According to hybrid DFT (HSE06), Al2CO (space group #122) has a volume of the unit cell of 178.2 Å³, a number of formula units Z of 4 and a volume per atom of 11.14 Å³.
At the r2SCAN+rVV10 level, CaAc2Te7 (space group #63) shows a volume of the unit cell of 1341 Å³, a number of atoms in the cell of 40 and a volume per atom of 33.52 Å³.
According to DFT (r2SCAN), Mg2CrTaN4 (space group P2/m) has a volume of the unit cell of 79.76 Å³ and a number of atoms in the cell of 8.
At the r2SCAN+rVV10 level, K2Na13Bi5 (space group #139) shows a volume of the unit cell of 1127 Å³, a number of formula units Z of 2 and a volume per atom of 28.17 Å³.
According to DFT (r2SCAN), AgTlO2 (space group #12) has a volume of the unit cell of 130.2 Å³ and a number of formula units Z of 2.
At the r2SCAN+SOC level, YRhBC (space group #129) shows a volume of the unit cell of 105.8 Å³ and a number of formula units Z of 2.
According to rev-vdW-DF2, ZrWS2Te2 (space group #156) has a volume of the unit cell (6 atoms) of 144.0 Å³.
At the DFT (r2SCAN) level, LaIrAl (space group Pnma) shows a volume of the unit cell of 252.3 Å³ and a number of formula units Z of 4.
According to optB86b-vdW, half-Heusler LuNiSb (space group F-43m) has a volume of the unit cell of 241.4 Å³ and a number of formula units Z of 4.
According to PET-OMat-S (machine-learned potential), Li2HgBr4 (space group I-4) has a volume of the unit cell of 431.9 Å³ and a number of formula units Z of 2.
At the PET-MAD-S 1.6 (machine-learned potential) level, Cu3Si (space group #25) shows a volume of the unit cell (Z = 1) of 46.63 Å³.
According to DFT-PBEsol, TaW2 (space group I4/mmm) has a volume of the unit cell (Z = 2) of 97.52 Å³ and a volume per atom of 16.25 Å³.
At the hybrid DFT (HSE06) level, WRh2Ni (space group #139) shows a volume of the unit cell of 105.7 Å³ and a number of formula units Z of 2.
At the r2SCAN+rVV10 level, LaZrAs2 (space group #166) shows a volume of the unit cell (hexagonal axes, Z = 3) of 289.1 Å³.
At the BEEF-vdW level, Tb2ThNi2 (space group C2/m) shows a volume of the unit cell of 474.8 Å³, a number of atoms in the cell of 20 and a volume per atom of 23.74 Å³.
At the r2SCAN+D4 level, LiLa2CuO2S2 (space group #115) shows a volume of the unit cell (Z = 1) of 135.3 Å³ and a volume per atom of 16.91 Å³.